Computed values

Within PET-MAD-S 1.6 (machine-learned potential), nickeline (NiAs) [P63/mmc] (at 5 GPa) is found to have a lowest zone-center optical phonon frequency (negative if imaginary) of 128.2 cm⁻¹.
Al2Ru [Fm-3m] was studied in PBE, where its lowest zone-center optical phonon frequency (negative if imaginary) equals 252.8 cm⁻¹.
hcp hafnium metal [No. 194] was studied in rev-vdW-DF2, where its lowest zone-center optical phonon frequency (negative if imaginary) equals 66.01 cm⁻¹.
YScInN₃ [No. 156] was studied in PET-OMAD-S (machine-learned potential), where its lowest zone-center optical phonon frequency (negative if imaginary) equals 106.7 cm⁻¹.
Within PBEsol, wurtzite MgSe [P63mc] is found to have a lowest zone-center optical phonon frequency (negative if imaginary) of 53.81 cm⁻¹, a lattice thermal conductivity (κxx + κyy + κzz)/3 at 300 K of 16.89 W/m·K, a basal-plane (⊥ c) lattice thermal conductivity at T = 300 K of 16.01 W/m·K, a c-axis κ_lat at 300 K of 18.66 W/m·K and a directionally averaged lattice thermal conductivity at 300 K without isotope scattering of 18.05 W/m·K.
WO3 [P-421m] was studied in PBE, where its lowest zone-center optical phonon frequency (negative if imaginary) equals 35.26 cm⁻¹.
Within PBEsol, K₂PtC₂ [No. 164] is found to have a lowest zone-center optical phonon frequency (negative if imaginary) of 54.40 cm⁻¹, a lattice thermal conductivity (κxx + κyy + κzz)/3 at 300 K of 8.111 W/m·K, a basal-plane (⊥ c) lattice thermal conductivity at T = 300 K of 2.118 W/m·K, a c-axis κ_lat at 300 K of 20.10 W/m·K and a directionally averaged lattice thermal conductivity at 300 K without isotope scattering of 8.205 W/m·K.
Within PBE, HgZn3S3Se [P3m1] is found to have a lowest zone-center optical phonon frequency (negative if imaginary) of 23.21 cm⁻¹.